* BaPdIn₃ (Cmcm, #63): r²SCAN Re(ε) at 633 nm -8.5, imaginary part of the dielectric function at 633 nm 13
* Sc₂O₂(TeO₃) (P2₁/c, #14): r²SCAN calculated E_g 4.00 eV
* Cs₂S₂O₈ (P2₁/c, #14): r²SCAN m_e* 32.00 m_e
* Li₃DySb₂ (P3̄m1, #164), magnesium incorporated on the dysprosium sublattice (MgDy): HSE (remark: 4f levels left out) ε(0/-) − E_v 0.00 eV, E_c − ε(0/-) 0.12 eV
* W₂Nb₂CN₃ (Amm2, #38): MACE-MPA-0 (machine-learned potential) K_0 297 GPa
* SrPd6Ga4 (P-6m2): r²SCAN reflectivity (450 nm) 52 %, reflectivity (550 nm) 53 %, reflectivity (633 nm) 58 %, reflectivity (650 nm) 59 %
* CaMg₃Al₈ (P3m1, #156): r²SCAN average volume per atom 19.1 Å^3/atom
* CeB2O4Cl (P-1): r2SCAN+U upper limit of the phonon spectrum 1565 cm^-1, highest LO phonon frequency at Γ 1550 cm^-1, average phonon wavenumber 528 cm^-1, Debye temperature from the mean phonon frequency 1012 K, maximum phonon gap 107 cm^-1, vibrational energy at 0 K 98.1 meV per atom